Calculated properties

Crystal; Symmetry; System; measured; Functional; Remark; Result
CsNpO2(CO3); P63/mmc; -; -; r2SCAN shifted to the HSE06 gap; -; "E_onset (direct absorption, α = 1/μm) 4.85 eV; calculated blueshift of the absorption onset from the bandgap 0.80 eV; E_onset (direct absorption, α = 10/μm) 7.62 eV; α at 589 nm (direct transitions only) 0.00 per μm; ideal solar cell efficiency for a 0.5 μm thick absorber with direct absorption only 0.0 %"
WC-type MoC; -; +2% strain along [1-100], no Poisson relaxation; -; r2SCAN meta-GGA; -; "mean nearest-neighbour distance 2.202 Å; minimum distance from C to its nearest neighbors 2.202 Å; maximum distance from C to its first-shell neighbors 2.214 Å"
Sr2NiCuN; P4/mmm; -; -; r2SCAN meta-GGA; -; "mean atoms-in-molecules (AIM) basin volume for Sr 19.1 Å3; mean atoms-in-molecules (AIM) basin volume for Ni 19.5 Å3; mean atoms-in-molecules (AIM) basin volume for Cu 29.7 Å3; mean atoms-in-molecules (AIM) basin volume for N 14.2 Å3"
Sb6SeTe8; C2/m; 2D form, 2 layers thick; -; HSE06+D3; -; cleaving energy 0.3 J/m^2
Si(100)/Ge(100) heterojunction, lattice match 2; -; -; the interface of Ge with Si: conduction band offset = 0.15 eV (in size, n-n heterojunction, mostly alloyed junctions, I-V and C-V); r2SCAN+rVV10; this method missed its lab check; conduction band lineup (film measured from the substrate) -0.36 eV
Ni(NO3)2·2H2O; P21/c; -; -; r2SCAN+U+rVV10; -; E_f -0.8 eV/atom
TbNiSb2; P4/nmm; -; -; r2SCAN meta-GGA; -; D_calc 8.60 g/cm³
GdCu6; Pnma; -; -; r2SCAN meta-GGA; -; density of states at the Fermi energy 0.39 per eV per atom
Pm2O3; P-3m1; -; -; r2SCAN meta-GGA; -; gravimetric heat capacity at constant volume (298 K) 0.307 J g⁻¹ K⁻¹
AgPdAsO6; P-31c; -; -; r2SCAN meta-GGA; -; E(VB) − E(VB−1) in the spin channel of the valence-band maximum 0.10 eV
Fe2Pd3Cu3; Immm; -; -; r2SCAN+SOC; -; net spin magnetization 0.73 T
WMo2S6; P3m1; -; -; r2SCAN and r2SCAN+rVV10; -; "ordinary index of refraction no (E ⊥ c) 3.709; refractive index for light polarized along the c axis 2.227"
NiPd6Cu; C2/m; -; -; r2SCAN+SOC; -; net spin magnetization 0.26 T
Ge3As2P; C2/m; -; -; r2SCAN+rVV10; -; E_f 0.0 eV/atom
Ag6AsPS8; Pm; -0.8% [100] uniaxial strain; -; HSE06 hybrid DFT; -; min. optical phonon freq. at Γ (imag. as negative) 28.97 cm^-1
V2PdPt5; Pbam; -; -; r2SCAN meta-GGA; -; density of states at the Fermi level with spin-orbit coupling 0.89 per eV per atom